* Ce2MgCu2 (space group P4/mbm): r²SCAN energy above hull 0.0 meV/atom, cohesive energy 3.61 eV/atom, states at Fermi level 0.97 per eV per atom, unenhanced Sommerfeld coefficient 11.45 mJ/(mol K²), density 6.13 g/cm³
* MgVGe (space group P4/nmm): PBEsol+DMFT electronic heat capacity coefficient γ 4.608 mJ/(mol K²)
* La6Pt5Au (space group C2/m): r²SCAN energy above hull 27 meV/atom, cohesive energy 5.80 eV/atom, states at Fermi level 0.51 per eV per atom, unenhanced Sommerfeld coefficient 14.4 mJ/(mol K²), density 10.08 g/cm³, formation energy with spin-orbit coupling -1.138 eV/atom
* ordered Nb0.75Ta0.25Ru (space group P4/mmm): PBEsol+DMFT electronic heat capacity coefficient γ 5.630 mJ/(mol K²)